When CoPdAl2 (space group P4/mmm) is calculated with r²SCAN+SOC, the orbital moments (spins along c, Pd) is 0.006 μB, the orbital moments (spins along a, Co) is 0.039 μB and the orbital moments (spins along a, Pd) is 0.001 μB.

We ran r²SCAN+SOC on Fe2CrSe4 (space group P-1) and found that its orbital moments (spins along [0.28 1 0.34], Fe) is 0.064 μB and its orbital moments (spins along [1 −0.69 0.73], Fe) is 0.060 μB.

When Ni2MnSe6 (space group C2/m) is calculated with r²SCAN+SOC, the orbital moments (spins along b, Ni) is 0.002 μB.

When Cr2NiPt6 (space group Fmmm) is calculated with r²SCAN+SOC, the orbital moments (spins along c, Cr) is 0.107 μB.